Simulation summary

r2SCAN gives the Hf2 Pt3 (101) surface (I4/mmm, No. 139) (terminated by half a layer of Pt, with Pt and Hf beneath) a work function Φ of 4.54 eV.